Sc3InO (space group Pm-3m) | DFT (r2SCAN) | magnetic moment per formula unit: 0.00 μB
IrMnMoTa (space group F-43m) | MS-B86bl (remark: doubtful; another spin order may be lower) | total spin moment: 3.08 μB per formula unit